Compound	Space group	Method	Result
CoV3Ge2	P3m1	DFT (PBEsol)	unit cell volume (12 atoms) 151.9 Å³; volume per atom 12.66 Å³
C13H16O4S	P21	r²SCAN+rVV10	cell volume V (68 atoms) 618.8 Å³
MgPt2Be	P4/mmm	DFT (r2SCAN)	conventional cell volume 53.80 Å³; number of formula units Z 1; volume per atom 13.45 Å³
C7H20Cl3CoN4O5	Pc	r²SCAN+rVV10	unit cell volume 696.8 Å³; number of atoms in the cell 80; volume per atom 8.710 Å³
SnSiF6	P3	DFT (r2SCAN)	volume of the conventional unit cell 107.8 Å³; number of formula units Z 1
InGa2Al3AsP5	Cm	GFN1-xTB (tight binding)	unit cell volume 538.8 Å³; number of formula units Z 2; volume per atom 22.45 Å³
body-centered tetragonal indium	-	revPBE	unit cell volume (2 atoms) 55.95 Å³; volume per atom 27.98 Å³
CaYNi4Si4	P4/mmm	DFT (r2SCAN)	cell volume V 149.5 Å³; number of atoms in the cell 10; volume per atom 14.95 Å³
Ta3Sb	Pm-3n	DFT (PBEsol)	unit-cell volume 143.8 Å³; number of atoms in the cell 8
W7Mo24Pt	Fm-3m	DFT (r2SCAN)	volume of the unit cell (128 atoms) 2008 Å³
SiSn	P3m1	MACE-MPA-0 (machine-learned potential)	cell volume 164.0 Å³; number of atoms in the cell 6
ZrAgZn2	Fm-3m	PET-OMat-S (machine-learned potential)	cell volume 272.7 Å³; number of atoms in the cell 16
solid hydrogen peroxide (HO)	-	DFT-LDA	unit-cell volume 100.7 Å³; number of atoms in the cell 16; volume per atom 6.292 Å³
(NH4)2KSiF7	P212121	DFT (r2SCAN)	volume of the unit cell 698.4 Å³; number of atoms in the cell 76; volume per atom 9.190 Å³
Ba2NiCu	R3m	DFT (r2SCAN)	conventional cell volume (hexagonal axes) 412.0 Å³; number of formula units Z 3
Rb2CaMgSb2	P-4m2	DFT (PBEsol)	unit cell volume 217.7 Å³; number of atoms in the cell 6